DFT results

We ran PBEsol on Dy3MgThS7 [Cm] (remark: 4f moments left out) and found that its magnetic moment per formula unit is 0.00 μB.

When CuSn2Sb3 [P-3m1] is calculated with r2SCAN+rVV10, the net moment is 0.00 μB/formula unit.